DFT results

HgSr (No. 221) by PBEsol+D3(BJ) => conventional cell volume 57.37 Å³, number of atoms in the cell 2, volume per atom 28.68 Å³
As2BaPb2 (No. 166) by r2SCAN+rVV10 => unit cell volume (hexagonal axes) 474.6 Å³, number of atoms in the cell 15
La2Rh3Ni (R-3m) by HISS+SOC => unit-cell volume (hexagonal axes, Z = 3) 320.2 Å³, volume per atom 17.79 Å³
Ca2GeZn3 (No. 191) by r²SCAN => volume of the conventional unit cell (Z = 2) 251.0 Å³
BaNaP (No. 189) by PET-OMAD-S (machine-learned potential) => cell volume V (Z = 3) 249.1 Å³
Al2As2InSb (No. 6) by SOGGA11 => conventional cell volume (12 atoms) 317.7 Å³
MgLaY (I4mm) by HSE06 => cell volume 192.2 Å³, number of formula units Z 2
AgCdLaP2 (No. 156) by SCAN+rVV10 => unit cell volume 110.6 Å³, number of formula units Z 1
Pd5Pt2 (No. 12) by PBEsol => unit cell volume (Z = 2) 204.9 Å³
AsB4N3 (No. 215) by GFN1-xTB (tight binding) => volume of the unit cell 61.93 Å³, number of atoms in the cell 8
Ga2Ru3Sr (No. 191) by HSE06 (remark: doubtful) => cell volume (Z = 1) 107.1 Å³
C2Ge7Sn (No. 119) by LDA => unit cell volume 362.7 Å³, number of formula units Z 2, volume per atom 18.13 Å³
strontium tetraborate (No. 31) by PET-OMat (a learned potential that was trained on PBE), at its own relaxed structure and not DFT's => conventional cell volume 206.9 Å³, number of atoms in the cell 24, volume per atom 8.620 Å³
As3Pt2Sb (No. 4) by r2SCAN+rVV10 => volume of the unit cell 229.3 Å³, number of formula units Z 2
Ba2Ag4SnAs3 (P-4m2) by r²SCAN => cell volume V 242.4 Å³, number of atoms in the cell 10, volume per atom 24.24 Å³
Hf2S2Se2Te2Zr (No. 12) by rev-vdW-DF2 => cell volume V (Z = 2) 482.0 Å³
MgSb4O8 (P-1) by r²SCAN => unit-cell volume (13 atoms) 185.7 Å³, volume per atom 14.29 Å³
VPd5 (Cmmm) by HSE06 => volume of the unit cell 178.7 Å³, number of atoms in the cell 12
MoP2Si2Te2 (No. 187) by r2SCAN+rVV10 => unit cell volume (7 atoms) 158.9 Å³
Cl4MnTl (No. 148) by r²SCAN => unit cell volume (hexagonal axes) 1459 Å³, number of atoms in the cell 54
AlGaInSb3 (No. 8) by PBE+D3 => unit cell volume 380.4 Å³, number of atoms in the cell 12
Al12Cr (No. 204) by PBEsol => unit cell volume 414.8 Å³, number of atoms in the cell 26
C2HfMo (No. 166) by PBEsol => unit-cell volume (hexagonal axes, 12 atoms) 132.5 Å³
Bi2MgS6Ti (No. 146) by PET-OMat-S (machine-learned potential) => volume of the conventional unit cell (hexagonal axes, Z = 3) 695.6 Å³, volume per atom 23.19 Å³
F3HN4Zn8 (No. 21) by r²SCAN => cell volume V 347.1 Å³, number of atoms in the cell 32, volume per atom 10.85 Å³
Ir4Pt (No. 87) by AM05 => volume of the unit cell (Z = 2) 141.5 Å³
BaBiCaH (No. 187) by r2SCAN-L => conventional cell volume 116.9 Å³, number of atoms in the cell 4
AgNa4O6Te (No. 12) by r²SCAN => unit cell volume 296.9 Å³, number of formula units Z 2
C6H7N5O4S (No. 2) by r2SCAN+rVV10 => conventional cell volume (Z = 2) 449.4 Å³, volume per atom 9.770 Å³
Al3Ni5 (No. 65) by PBEsol => volume of the unit cell (Z = 2) 181.1 Å³
RuCo5 (Cmmm) by r²SCAN => volume of the unit cell (Z = 2) 138.4 Å³, volume per atom 11.53 Å³
cubic BaTiO3 (Pm-3m) by PBE => volume of the unit cell 64.93 Å³, number of atoms in the cell 5, volume per atom 12.99 Å³